Computed values

Formula & Symmetry & Method & Remark & Direct absorption onset at α = 1 μm⁻¹ [eV] & Calculated absorption edge offset above E$_g$ [eV] & Direct absorption onset at α = 10 μm⁻¹ [eV] & Optical absorption coefficient for vertical transitions at a wavelength of 589 nm [per μm] & Photovoltaic efficiency limit of a 0.5 μm film from direct optical transitions [%] \\
\hline
RbPrHP$_3$O$_{10}$ & P$\bar{1}$ & r²SCAN shifted to the HSE06 gap & 4f levels left out & 7.84 & 0.49 & 8.32 & 0.00 & 0.0 \\
TlAgB$_2$Br$_8$ & R$\bar{3}$ & r²SCAN+rVV10 shifted to the HSE06 gap & - & 4.97 & 0.36 & 5.40 & 0.00 & 0.0 \\
HfCl$_2$F$_2$ & P2/c & r²SCAN+rVV10 shifted to the HSE06 gap & - & 5.99 & 0.00 & 6.16 & 0.00 & 0.0 \\
Fe2P2O7 & P21/c & r²SCAN+U shifted to the HSE06 gap & - & 4.20 & 0.19 & 6.65 & 0.00 & 0.0 \\